DFT results

[r2SCAN+rVV10] CsICl2 (R-3m): electric field gradient Vzz at Cs = 3.34 ×10²¹ V/m², Cs-site field-gradient asymmetry parameter = 0.00, abs(CQ) for Cs = 0.277 MHz, position of the highest-frequency peak in the cesium NQR spectrum = 0.059 MHz, electric field gradient Vzz at I = 176 ×10²¹ V/m², I-site field-gradient asymmetry parameter = 0.00
[r2SCAN+rVV10] C14H16N2S4 (C2/c): elastic stiffness constant C46 = 1.9 GPa